{"formula": "I41md NbP(001) on P-421c Pd4S(001)", "xc": "r²SCAN+rVV10", "shortest interatomic distance across the interface [Å]": 2.48}
{"formula": "Zr₂CrPd", "sg": "P4/mmm", "xc": "r2SCAN meta-GGA", "logarithmic volume derivative of the magnetic moment": 2.93, "bulk modulus of elasticity [GPa]": 117}
{"formula": "WRu₃", "sg": "I4/mmm", "xc": "r2SCAN meta-GGA", "unscreened Drude plasma energy [eV]": 6.93, "smallest eigenvalue of the unscreened plasma frequency tensor [eV]": 6.83, "lowest plasmon excitation energy [eV]": 10.33, "plasmonic FOM (−Re ε/Im ε) at 633 nm": 0.44, "solar absorptance α_s (opaque) [%]": 27, "visible transmittance T_vis at a film thickness of 10 nm [%]": 11}
{"formula": "DyNbO₄", "sg": "I4₁/a", "case": "Ag at an interstitial site", "xc": "the study of a defect in HSE06 (with r²SCAN's lattice and size correction)", "remark": "4f levels left out", "E_C − E_D (HSE06) [eV]": 1.27, "HSE06 defect acceptor level above the VBM [eV]": 4.65, "HSE06 trap depth of the deepest defect level, relative to the nearest band edge [eV]": 1.44}
{"formula": "MgTa₂O₆", "sg": "Pbcn", "case": "calculated at 300 K", "xc": "r2SCAN meta-GGA", "frequency at 50% cumulative lattice thermal conductivity for 100 nm grains [cm^-1]": 76, "frequency at 90% cumulative lattice thermal conductivity for 100 nm grains [cm^-1]": 272}
{"formula": "BaSrOSe", "sg": "Pca2₁", "xc": "HSE06 hybrid DFT", "calculated band gap [eV]": 3.17}
{"formula": "BaMg5Sb4", "sg": "P-3m1", "xc": "HSE06+SOC", "intrinsic Seebeck coefficient at 600 K [uV/K]": -169, "intrinsic Seebeck coefficient at 900 K [uV/K]": -184}
{"formula": "Rb2PbO2", "sg": "P-1", "xc": "r²SCAN+rVV10 shifted to the HSE06 gap", "zero-frequency electronic refractive index": 1.95, "high-frequency dielectric constant ε_∞": 3.79, "refractive index n (λ = 589 nm)": 2.05, "zero-frequency electronic birefringence Δn(0)": 0.070, "birefringence value (Δn) at λ = 589 nm": 0.090, "direct absorption onset at α = 1 μm⁻¹ [eV]": 3.17}